With r2SCAN, we obtain for SnGe2O4 (P42/mbc, #135) (at 300 K) a lattice thermal conductivity κL of an individual 100 nm crystallite along the a axis of 3.7 W/(m·K), a lattice thermal conductivity along the b axis within a single 100 nm grain of 3.7 W/(m·K) and a lattice thermal conductivity along the c axis within a single 100 nm grain of 6.7 W/(m·K).

Calculations on NiRuSbO6 (P-31c) with r2SCAN+U shifted to the HSE06 gap yield a calculated onset energy in excess of the band gap Eg of 0.15 eV, a photon energy at which the direct absorption coefficient reaches 10 μm⁻¹ of 2.60 eV, an absorption coefficient at 589 nm from direct transitions of 0.00 per μm and an ideal solar conversion efficiency of a 0.5 micron thick PV cell without phonon-assisted absorption of 15.2 %.

Calculations on the O–Mg complex (O(N)–Mg(B)) in boron nitride (BN) (F-43m, #216) with PBE0 (remark: at or just beyond a band edge in HSE06) yield a trap level Et − Ev (0/−2) of 6.31 eV and a trap depth Ec − Et (0/−2) of 0.25 eV.

With r2SCAN+U, we obtain for MnFe6In3GaTiO18 (001) (Pnn2, #34) a surface energy γ of 1.27 J/m².

Calculations on Ca2ZrMoO6 (P21/c, #14) with r2SCAN+U yield an RMS atomic displacement (Mo, a axis, 298 K) of 0.054 Å, a b-axis RMS displacement of Mo at 298 K of 0.052 Å, a root mean square atomic displacement (Mo, ∥ c, 298 K) of 0.054 Å, an RMS atomic displacement (O, a axis, 298 K) of 0.081 Å, a b-axis RMS displacement of O at 298 K of 0.081 Å and a root mean square atomic displacement (O, ∥ c, 298 K) of 0.083 Å.

With r2SCAN, with HSE06's ε∞, we obtain for La3FeO6 (Cmc21, #36) a max. Gamma-point phonon frequency (incl. LO/TO splitting) of 641 cm-1.

With r2SCAN, we obtain for Pd2PtZn (P4/mmm, #123) an average imaginary part of the interband relative permittivity (800–2500 nm) of 40.

With r2SCAN with spin–orbit coupling, we obtain for holes in BaLaGaS4 (P21/m) a S (600 K, doping 1e+18 cm⁻³) of 622 μV K⁻¹, a S (600 K, doping 1e+19 cm⁻³) of 424 μV K⁻¹, a S (600 K, doping 1e+20 cm⁻³) of 230 μV K⁻¹ and a S (600 K, doping 1e+21 cm⁻³) of 62 μV K⁻¹.